Simulation summary

trigonal PtCuSn2 (P-3m1); optB86b-vdW; volume of the conventional unit cell: 78.78 Å³; number of formula units Z: 1; volume per atom: 19.70 Å³
monoclinic RbAuI4O12 (C2); HSE; volume of the conventional unit cell (Z = 2): 625.9 Å³
Ta2Mo2Se7Te (P3m1); PBE+D3(BJ); volume of the conventional unit cell: 253.0 Å³; number of atoms in the cell: 12; volume per atom: 21.08 Å³
FeV2Se5 (Cmcm); r²SCAN+rVV10; volume of the conventional unit cell: 673.9 Å³; number of formula units Z: 4; volume per atom: 21.06 Å³
HZO (C2/c); rev-vdW-DF2; volume of the conventional unit cell (48 atoms): 533.1 Å³; volume per atom: 11.11 Å³
orthorhombic Ga2B4AsSb5 (Pmm2); GGA-PBEsol; volume of the conventional unit cell: 242.9 Å³; number of atoms in the cell: 12; volume per atom: 20.24 Å³
tetragonal IrCo2Ni (I4/mmm); GGA-PBEsol; volume of the conventional unit cell (8 atoms): 88.49 Å³
rhombohedral NaLi2BiBr6 (R-3); PBEsol+D3; volume of the conventional unit cell (hexagonal axes): 809.8 Å³; number of atoms in the cell: 30; volume per atom: 26.99 Å³